Calculated properties

Crystal & Space group & Functional & Remark & m_spin(Mn) [μ_B] & experimental value \\
\hline
cubic perovskite KMnF₃ & - & PBEsol & - & 4.06 & ordered moment = 5.1 μB (perovskite, for Mn, neutron diffraction) \\
Mn2ZnAs2 & P-3m1 & LDA & it relaxed far from the starting structure & 0.40 & - \\